Formula	Space group	Case	Functional	Remark	Result
CaAl4O7	C2/c	-	r2SCAN	-	αe 2.38; electron polaron binding energy Ep 175 meV; polaronic electron mass 0.73 mₑ; average longitudinal optical (LO) phonon energy 71 meV
Fm-3m PbS(100) on Fm-3m HfO2(111)	-	-	r2SCAN+rVV10	-	ideal work of separation 0.53 J/m²; shortest nearest-neighbour distance across the interface 2.56 Å; interface dipole potential -0.76 eV
Y4Mg3Pd	P4/mmm	-	r2SCAN	-	N(EF) 0.71 per eV per atom
La2PN	P2/c	at 600 K	r2SCAN	-	κL 1.7 W m⁻¹ K⁻¹; phonon thermal conductivity of the isotopically pure crystal 1.7 W m⁻¹ K⁻¹; lattice contribution to the thermal conductivity with 100 nm grains 1.3 W m⁻¹ K⁻¹; lattice thermal diffusivity (D_lat) 1.0 mm²/s; CV per unit volume 1.65 MJ/(m³ K); anharmonic phonon line width in % of frequency (heat-capacity-weighted average) 5.1
Zr2Ag3	P4/nmm	-1% biaxial strain in the (100) plane	r2SCAN	-	lowest optical phonon frequency at Γ (imaginary shown as negative) 53.28 cm⁻¹
PtSn₃S₈	R3̄m	-	r2SCAN+rVV10	-	elastic constant C11 148 GPa; elastic constant C12 35.5 GPa; elastic constant C13 10.3 GPa; elastic constant C33 29.0 GPa; elastic constant C44 8.6 GPa; elastic constant C14 3.0 GPa
Ba3Si2P4	C2/c	-	HSE06	-	calculated direct gap Eg^dir 1.55 eV; calculated band gap with SOC 1.24 eV
ZrNb₂C₂	Immm	-	PET-MAD-S 1.6 (machine-learned potential)	-	cell volume per atom 14.1 Å³ per atom
SrCuGaF₆	C2	-	r2SCAN	-	shear modulus μ 16.9 GPa; Young's modulus 46.3 GPa; transverse contraction ratio 0.37; ρ_calc 4.30 g/cm3; B 54.3 GPa; elastic anisotropy (universal index) 3.1
HfO₂	Pca2₁	diffusion of the Al_Hf-Vac_Hf complex, polar orthorhombic, q = -5	r2SCAN	The guest and the vacancy have formal charges of one sign, so they may repel, and be kept together only by the definition	migration barrier Em in the [0 0 1] direction 2.27 eV; max. ETS over solute jumps 1.32 eV; upper bound on the migration barrier in the (0 1 0) plane 2.36 eV; Em (3D, upper bound) 3.31 eV
HfTiMnNi	P4mm	-	MACE-MPA-0 (machine-learned potential)	-	formation energy from the elements -0.36 eV/atom
ordered GeTe₀.₅S₁.₅	C2	-1% [010] uniaxial strain	HSE06	-	maximum first-shell bond length around germanium 2.238 Å